| Compound | Space group | Case | Method | Remark | Result |
|---|---|---|---|---|---|
| Cu2In2Se3S | C2, monoclinic | Cu_In | hybrid DFT (HSE06) | - | double acceptor level (2-/-) above E_v 0.71 eV; double acceptor level (2-/-) below E_c 0.17 eV |
| Ba2MgBiSb | Cmc21 | O on Bi's site | r2SCAN+rVV10 with HSE06 band edges | - | donor level (0/+) above E_v 0.89 eV; donor ionization energy (0/+) 0.31 eV |
| RbDyS2 | R-3m, rhombohedral | S_i | r2SCAN+rVV10 with HSE06 band edges | further charges may be stable; 4f levels left out | transition level (0/2+) above E_v 0.44 eV; transition level (0/2+) below E_c 2.75 eV; transition level (2-/0) above E_v 3.02 eV; transition level (2-/0) below E_c 0.17 eV |
| Zn2SnSiP4 | I-4, tetragonal | V_Si | hybrid DFT (HSE06) | - | double donor level (+/2+) above E_v 0.12 eV; double donor level (+/2+) below E_c 1.83 eV; donor level (0/+) above E_v 0.39 eV; donor ionization energy (0/+) 1.56 eV |
| Cd2Si2AsP3 | C2, monoclinic | Li_Cd | r2SCAN with HSE06 band edges | - | acceptor ionization energy (-/0) 0.03 eV; acceptor level (-/0) below E_c 1.88 eV |
| samarium(III) iodate | P21/c, monoclinic | V_O, Wyck. 4e, frac. coords [0.23, 0.21, 0.83] | r2SCAN with HSE06 band edges | further charges may be stable; 4f levels left out | double donor level (+/2+) above E_v 1.69 eV; double donor level (+/2+) below E_c 3.30 eV; donor level (0/+) above E_v 2.08 eV; donor ionization energy (0/+) 2.91 eV |
| a-InGaZnO4 | - | Ni_In, average over sites | hybrid DFT (HSE06) | this method failed its lab check; a learned potential made the glass | acceptor ionization energy (-/0) 1.36 eV; acceptor level (-/0) below E_c 1.33 eV |
| alpha-quartz silicon(IV) oxide | P3221, trigonal | B_Si-Al_Si associate | PBE0 | the host may rearrange around Al_Si–B_Si(0) | acceptor ionization energy (-/0) 2.40 eV |
| BaGeF6 | R-3m | Al on Ge's site | DD-RSH-CAM | further charges may be stable | acceptor ionization energy (-/0) 4.26 eV; acceptor level (-/0) below E_c 8.63 eV |
| SrSn2Cl6·5H2O | C2/c, monoclinic | O_Cl, frac. coords [0.14, 0.17, 0.96], Wyckoff symbol 8f | DD-RSH-CAM | - | transition level (-/+) above E_v 2.40 eV; transition level (-/+) below E_c 3.76 eV |
| SrAgAsO4 | Cmcm | La on Sr's site | DD-RSH-CAM | - | donor level (0/+) above E_v 5.01 eV; donor ionization energy (0/+) 0.06 eV |
| Ba2SrSeO6 | Fm-3m | K on Ba's site | r2SCAN with HSE06 band edges | further charges may be stable | acceptor ionization energy (-/0) 0.85 eV; acceptor level (-/0) below E_c 3.72 eV |
| Sr4Zr3TiO12 | P-1, triclinic | Al_Zr, 1b (0, 0, 0.5) | hybrid DFT (HSE06) | - | transition level (-/+) above E_v 0.94 eV; transition level (-/+) below E_c 3.30 eV |
| monoclinic zirconium(IV) oxide | - | Ce_Zr | r2SCAN with HSE06 band edges | further charges may be stable | acceptor ionization energy (-/0) 3.77 eV; acceptor level (-/0) below E_c 1.44 eV |
| spinel Y2ZnSe4 | - | Mg_Y | hybrid DFT (HSE06) | further charges may be stable | acceptor ionization energy (-/0) 0.05 eV; acceptor level (-/0) below E_c 1.01 eV |
| AgCd2AlO4 | I-42m, tetragonal | In_Cd | r2SCAN with HSE06 band edges | - | donor level (0/+) above E_v 1.34 eV; donor ionization energy (0/+) 0.02 eV |
| pre-perovskite lead(II) titanate | I4/m, tetragonal | Ti_i | DD-RSH-CAM | - | triple donor level (2+/3+) above E_v 2.57 eV; triple donor level (2+/3+) below E_c 1.77 eV; double donor level (+/2+) above E_v 3.34 eV; double donor level (+/2+) below E_c 1.00 eV |
| CaSn2F6 | P-1, triclinic | H_i | hybrid DFT (HSE06) | - | transition level (-/+) above E_v 2.66 eV; transition level (-/+) below E_c 1.64 eV |
| In2Ge2O7 | Fd-3m | Mg on In's site | DD-RSH-CAM | further charges may be stable | acceptor ionization energy (-/0) 1.62 eV; acceptor level (-/0) below E_c 2.53 eV |
| Ba3Al(BO3)3 | R-3, rhombohedral | H_i | r2SCAN with HSE06 band edges | - | transition level (-/+) above E_v 3.46 eV; transition level (-/+) below E_c 2.89 eV |
| Ca2ZrO4 | Pbam | Ca on Zr's site | DD-RSH-CAM | further charges may be stable | double acceptor level (2-/-) above E_v 2.53 eV; double acceptor level (2-/-) below E_c 4.42 eV |
| a-Al3NO3 | - | La_Al, average over sites | DFT (r2SCAN) | the same calculation in HSE06 failed its lab check in oxides; a learned potential made the glass | donor level (0/+) above E_v 0.29 eV; acceptor ionization energy (-/0) 3.84 eV |
| cubic yttrium sesquioxide | - | H_i-V_Y associate | hybrid DFT (HSE06) | - | transition level (4-/2-) above E_v 4.92 eV; transition level (4-/2-) below E_c 0.74 eV |
| Ba3NF3 | P21/m, monoclinic | N_i | hybrid DFT (HSE06) | further charges may be stable | triple donor level (2+/3+) above E_v 0.14 eV; triple donor level (2+/3+) below E_c 2.14 eV; double donor level (+/2+) above E_v 0.28 eV; double donor level (+/2+) below E_c 2.00 eV; donor level (0/+) above E_v 1.20 eV; donor ionization energy (0/+) 1.07 eV |